Task: estimate the r2SCAN result for cubic MgCr2Se4 in Fd-3m.
Answer: cell volume V 1231 Å³ and number of atoms in the cell 56

Task: estimate the r2SCAN result for trigonal Hg2STe in P3m1.
Answer: unit cell volume 245.9 Å³ and number of atoms in the cell 8

Q: What does optB86b-vdW give for TaW3S7Te in P3m1?
A: The volume of the unit cell (Z = 1) is 229.8 Å³ and the volume per atom is 19.15 Å³.

Task: estimate the r2SCAN result for rhombohedral Lu2Co7 in R-3m.
Answer: unit cell volume (hexagonal axes) 745.7 Å³ and number of atoms in the cell 54

Task: estimate the SCAN+rVV10 result for cubic hafnium silicate (HfSiO4) in F-43m.
Answer: volume of the unit cell (Z = 4) 541.6 Å³

Task: estimate the rev-vdW-DF2 result for Re4Se3Te5 in P3m1.
Answer: cell volume 285.3 Å³ and number of formula units Z 1

Q: What does r2SCAN give for orthorhombic PZT 50/50 (Pb2ZrTiO6) in Amm2?
A: The unit cell volume is 273.7 Å³ and the number of atoms in the cell is 20.

Task: estimate the r2SCAN result for orthorhombic Ba6Ag2Zn in Fmmm.
Answer: volume of the conventional unit cell 1576 Å³ and number of atoms in the cell 36

Q: What does r2SCAN give for rhombohedral Ta3BeB5 in R32?
A: The cell volume (hexagonal axes, Z = 3) is 251.9 Å³.

Task: estimate the HSE06 result for orthorhombic RbScGaF7 in Amm2.
Answer: unit-cell volume 273.1 Å³, number of atoms in the cell 20 and volume per atom 13.66 Å³

Task: estimate the r²SCAN+rVV10 result for rhombohedral In4N3P in R3m.
Answer: unit-cell volume (hexagonal axes, Z = 3) 424.8 Å³ and volume per atom 17.70 Å³

Task: estimate the r²SCAN+D3(BJ)-ATM result for orthorhombic Ga4P3Sb in Amm2.
Answer: unit cell volume 352.3 Å³ and number of formula units Z 2

Q: What does PET-OMat-S (machine-learned potential) give for orthorhombic Mn3P in Cmcm (remark: not the ground state)?
A: The conventional cell volume is 183.5 Å³, the number of formula units Z is 4 and the volume per atom is 11.47 Å³.

Q: What does PBE give for orthorhombic NbTa in Cmmm?
A: The volume of the unit cell (4 atoms) is 72.80 Å³.

Task: estimate the r2SCAN result for spinel tin nitride.
Answer: unit cell volume (56 atoms) 738.1 Å³ and volume per atom 13.18 Å³

Task: estimate the r2SCAN result for orthorhombic BaMnS2 in Pnma.
Answer: unit cell volume 406.6 Å³, number of formula units Z 4 and volume per atom 25.41 Å³

Task: estimate the PBEsol result for monoclinic PbSnMgSe3 in P21/m.
Answer: unit cell volume 336.2 Å³, number of formula units Z 2 and volume per atom 28.02 Å³

Task: estimate the PBEsol result for tetragonal MoRu in P4/mmm.
Answer: unit cell volume 28.69 Å³ and number of atoms in the cell 2

Q: What does r²SCAN+rVV10 give for tetragonal Hf2Cr in P4/nmm?
A: The cell volume is 122.5 Å³ and the number of atoms in the cell is 6.

Q: What does LDA give for monoclinic Ge8S3Se3Te2 in Pm?
A: The unit cell volume is 352.3 Å³, the number of formula units Z is 1 and the volume per atom is 22.02 Å³.

Task: estimate the PBEsol result for cubic AuIn2 in Fm-3m.
Answer: volume of the conventional unit cell 280.3 Å³ and number of formula units Z 4

Q: What does r²SCAN+D3(BJ) give for orthorhombic bismuth selenobromide (BiSeBr) in Pnma?
A: The volume of the conventional unit cell (12 atoms) is 359.6 Å³.

Task: estimate the r2SCAN result for tetragonal Lu2Zn4ThO4S5 in I-4m2.
Answer: volume of the conventional unit cell 586.6 Å³, number of formula units Z 2 and volume per atom 18.33 Å³

Task: estimate the PBEsol result for tetragonal CdZn2SeTe2 in I-4m2.
Answer: conventional cell volume (Z = 2) 334.5 Å³

Q: What does PBE+D3 give for YGa in Cmcm?
A: The cell volume V (Z = 4) is 186.3 Å³ and the volume per atom is 23.29 Å³.

Task: estimate the LAK result for tetragonal chromium disilicide (CrSi2) in I4/mmm.
Answer: cell volume V (Z = 2) 70.60 Å³ and volume per atom 11.77 Å³

Task: estimate the SCC-DFTB (tight binding) result for beta-tin silicon.
Answer: unit cell volume (4 atoms) 66.43 Å³

Q: What does r2SCAN give for orthorhombic MnCoB2 in Pmn21?
A: The volume of the conventional unit cell (Z = 2) is 64.08 Å³ and the volume per atom is 8.010 Å³.

Q: What does r2SCAN give for triclinic NaSc7Ta4WC9F6 in P1?
A: The unit cell volume (Z = 1) is 354.2 Å³.

Task: estimate the r2SCAN result for monoclinic Mn2Pd4Au3 in C2/m.
Answer: unit cell volume (Z = 2) 283.5 Å³

Task: estimate the SevenNet-l3i5 (machine-learned potential) result for orthorhombic WHfSi2 in Imm2.
Answer: volume of the conventional unit cell 130.8 Å³ and number of formula units Z 2

Task: estimate the revTPSS result for tetragonal Fe2TlSe2 in I4/mmm.
Answer: cell volume V (10 atoms) 198.9 Å³ and volume per atom 19.89 Å³